Calculated properties

La₃ReO₈ (Cmcm, No. 63), hole transport | HSE06+SOC | Seebeck coefficient S at T = 600 K and doping concentration 1e+18 cm⁻³ 796 μV/K | Seebeck coefficient S at T = 600 K and doping concentration 1e+19 cm⁻³ 597 μV/K | Seebeck coefficient S at T = 600 K and doping concentration 1e+20 cm⁻³ 399 μV/K | Seebeck coefficient S at T = 600 K and doping concentration 1e+21 cm⁻³ 201 μV/K
RbNa₂P (R3m, No. 160), at the lattice parameters of CsNa₂P | HSE06 | calculated energy gap 0.34 eV